Formula	Space group	System	Theory	Remark	Result
WC contact on InP (001)	-	-	DFT-r2SCAN	-	interfacial energy γ 2.18 J/m^2
YSc2SnB	#123	-	DFT-r2SCAN	-	zz component of the Y electric-field-gradient tensor in its principal axis system -21.1 ×10²¹ V/m²; asymmetry parameter of the electric field gradient at Y 0.00; zz component of the Sc electric-field-gradient tensor in its principal axis system -12.3 ×10²¹ V/m²; asymmetry parameter of the electric field gradient at Sc 0.02; Sc quadrupolar coupling constant C_Q (absolute value) 65.4 MHz; Sc NQR frequency ν_NQR (highest line) 14.0 MHz
La3AlSe6	#36	-	r2SCAN+rVV10	-	electron m* (∥ a) 0.44 m_e; electron mass parallel to the b-axis 1.8 m_e; electron effective mass along c 3.5 m_e
MgSiAsP	#9	-	DFT-r2SCAN	-	centroid of the Mg-projected phonon DOS 242 cm-1; centroid of the Si-projected phonon DOS 345 cm-1; centroid of the As-projected phonon DOS 169 cm-1; centroid of the P-projected phonon DOS 291 cm-1
LaPd3Ge	Cmcm	-	DFT-r2SCAN	-	4s-projected electron count per Ge site in the occupied bands 1.4; centre of gravity of the occupied Ge 4s states with respect to the Fermi energy -9.32 eV; 4p-projected electron count per Ge site in the occupied bands 2.8; centre of gravity of the occupied Ge 4p states with respect to the Fermi energy -3.54 eV
CuAlS2	P63/mmc	+1.2% uniaxial strain along [11-20]	DFT-r2SCAN	-	E_strained − E_unstrained 0.880 meV/atom; axial stress under uniaxial loading (tensile positive) 1.256 GPa
Rh3Ge2	#164	neutral Va_Ge center, 30-atom cell, Ge-rich	r2SCAN+SOC	doubtful: it includes the strain energy of another functional's geometry	defect formation energy 3.17 eV
Ba2PdIn3	#8	-	DFT-r2SCAN	-	single-crystal elastic constant C46 5.5 GPa